Simulation summary

thallium copper gallium fluoride TlCuGaF6 [C2] by HSE → max abs(m) in Cu atomic spheres 0.83 μB
cesium potassium molybdenum fluoride Cs2KMoF6 [Fm-3m] by HSE → max abs(m) in Mo atomic spheres 1.74 μB
BaMo2O2(P2O7)2 [P21/c] by HSE → max abs(m) in Mo atomic spheres 0.42 μB
TiNb2Se4S2 [R3m] by HSE → max abs(m) in Nb atomic spheres 0.59 μB
americium titanium oxide Am2TiO3 [Immm] by HSE → max abs(m) in Am atomic spheres 6.07 μB
iron oxide Fe11O12 [P-1] by HSE → max abs(m) in Fe atomic spheres 3.92 μB, max abs(m) in O atomic spheres 0.13 μB
manganese tin bromide MnSnBr4 [C2/m] by HSE → max abs(m) in Mn atomic spheres 4.57 μB
Ba3YGa2O8 [C2/m] by HSE → max abs(m) in O atomic spheres 0.43 μB
EuMn(CO3)2 [R-3] by HSE → max abs(m) in Eu atomic spheres 6.81 μB, max abs(m) in Mn atomic spheres 4.30 μB
cesium rubidium cobalt chloride CsRb2CoCl5 [I4/mcm] by HSE → max abs(m) in Co atomic spheres 2.59 μB
potassium cerium oxide KCeO2 [R-3m] by HSE → max abs(m) in Ce atomic spheres 0.93 μB
magnesium scandium vanadium oxide MgSc2V2O8 [C2] by HSE → max abs(m) in V atomic spheres 0.78 μB